Calculated properties

According to TPSS, CsLiZrF6 (P-31c) (remark: doubtful: it includes the strain energy of another functional's geometry) has a ΔE relative to the P312 configuration of -0.145 meV/atom.